Calculated properties

Ba3Bi2O7 in I4/mmm, no. 139
functional: SCAN+rVV10
density of states within about 0.4 eV of the Fermi level: 0.132 states/eV per atom

TiTaCo2Si2 in Amm2, -3.6% biaxial strain in the (010) plane
functional: PET-OMat-S (machine-learned potential)
lowest optical phonon at the zone centre (negative if imaginary): 93.20 cm⁻¹

TlAgS in Pnma, no. 62, p-type carriers
functional: r2SCAN + spin-orbit coupling
remark: The undoped crystal's own electrons and holes change the coefficient by 10 μV/K or more up to 10¹⁸ per cm³ at 600 K and up to 10¹⁹ at 900 K, and the second set's often at heavier doping and lower temperature too. Those values, of which some even have their sign reversed, hang on the gap, and on giving electrons and holes the same relaxation time. r2SCAN usually makes a gap too narrow. HSE06 gives these bands a gap of 0.98 eV
Seebeck coefficient at 900 K (doping 1e+18 per cm³): -5 μV/K
Seebeck coefficient at 900 K (doping 1e+19 per cm³): 370 μV/K
Seebeck coefficient at 900 K (doping 1e+20 per cm³): 283 μV/K
Seebeck coefficient at 900 K (doping 1e+21 per cm³): 124 μV/K

Mo2Si in Fddd, no. 70
functional: DFT (r2SCAN)
London penetration depth without defects in r2SCAN, with any correction for spin-orbit coupling: 71 nm
coherence length without defects in r2SCAN, with any correction for spin-orbit coupling: 652 nm
product of λ and the phonons' mean square energy in r2SCAN, with any correction for spin-orbit coupling: 253 meV²
logarithmic mean energy of the phonons that couple in r2SCAN, with any correction for spin-orbit coupling: 21.6 meV

CaPdZnGe2 in I-4m2, no. 119
functional: DFT (r2SCAN)
shear modulus: 37.9 GPa
Young's modulus: 99.2 GPa
Poisson ratio: 0.31
density: 6.38 g/cm³
hydrostatic bulk modulus: 85.1 GPa
universal anisotropy index: 0.34

ScHfP2 (110) in I41/amd, no. 141, 5.5 Å film
functional: DFT (r2SCAN)
surface energy: 1.8 J/m²

AgLaCu in P4/nmm, no. 129
functional: hybrid DFT (HSE06)
computed band gap: 0.0 eV

BaSc4O6 in Cmcm, no. 63
functional: hybrid DFT (HSE06)
computed band gap: 0.0 eV

Ta2PtSe4S2 in C2/m
functional: r2SCAN+rVV10
elastic constant (C44): 16.2 GPa
elastic constant (C55): 18.8 GPa
elastic constant (C66): 10.1 GPa
elastic constant (C15): 2.2 GPa
elastic constant (C25): 4.1 GPa
elastic constant (C35): 24.1 GPa

SrS3O10 in P21/c, no. 14
functional: DFT (r2SCAN)
elastic constant (C46): 1.7 GPa

CaPO3F·2H2O in P-1, no. 2, p-type carriers
functional: HSE06 + spin-orbit coupling
remark: The holes are so heavy that they may hop rather than move in bands, which the calculation assumes
highest power factor over relaxation time (300 K): 8.3 ×10¹⁰ W/(m K² s)
highest power factor over relaxation time (600 K): 8.3 ×10¹⁰ W/(m K² s)
highest power factor over relaxation time (900 K): 8.0 ×10¹⁰ W/(m K² s)

AgScHfS4 in Imma, no. 74, at 300 K
functional: DFT (r2SCAN)
lattice thermal conductivity (a): 2.9 W/(m K)
lattice thermal conductivity (b): 2.6 W/(m K)
lattice thermal conductivity (c): 2.3 W/(m K)

rutile-type PdF2 in P42/mnm, at 300 K
functional: DFT (r2SCAN)
cubic forces at classical thermal displacements percent of harmonic: 24
four phonon percent of heat carrying phonons scattering: 14
tunnelling percent of conductivity: 1

ZrTa3Nb4 in P4/mmm, no. 123
functional: DFT (r2SCAN)
electrons per atom (filled shells, Zr 4d): 3.1
band centre from the Fermi level (filled shells, Zr 4d): -1.57 eV
electrons per atom (filled shells, Ta 5d): 3.9
band centre from the Fermi level (filled shells, Ta 5d): -1.61 eV
electrons per atom (filled shells, Nb 4d): 4.3
band centre from the Fermi level (filled shells, Nb 4d): -1.63 eV

HgInAlTe4 in I-4
functional: r2SCAN+rVV10
mean Bader basin volume (Hg): 29.0 Å³
mean Bader basin volume (In): 24.4 Å³
mean Bader basin volume (Al): 8.6 Å³
mean Bader basin volume (Te): 43.0 Å³

Y2Zr3Si4 in P21/c, no. 14
functional: DFT (r2SCAN)
mean Bader basin volume (Y): 16.1 Å³
mean Bader basin volume (Zr): 16.0 Å³
mean Bader basin volume (Si): 25.4 Å³

CoTe2O5 in Pnma, no. 62
functional: r2SCAN+U
hole mass (along a): 2.3 m_e
hole mass (along b): 5.0 m_e
hole mass (along c): 6.8 m_e

MgCd2S2Te in P3m1, no. 156
functional: hybrid DFT (HSE06)
volume: 28 Å³ per atom

La4BiSb2Se in P2/m, no. 10
functional: r2SCAN+rVV10
states at the Fermi level: 0.30 per eV per atom

Mg2NiSn2 in C2/m
functional: DFT (r2SCAN)
volume: 21 Å³ per atom

Fe15Ge in Cmmm
functional: DFT (r2SCAN)
density: 8.00 g/cm³

SrGaAlTe4 in P4/nbm, no. 125
functional: DFT (r2SCAN)
formation energy: -1.0 eV per atom

Zn2BeO3 in Imm2, no. 44, Tb dopant on a Zn site
functional: hybrid DFT (HSE06)
remark: 4f levels left out
transition level above valence band (+1/0): 3.52 eV
transition level below conduction band (+1/0): 0.06 eV

BaIrIn2 (001) in Cmcm, no. 63
functional: r2SCAN+rVV10
surface energy: 1.0 J/m²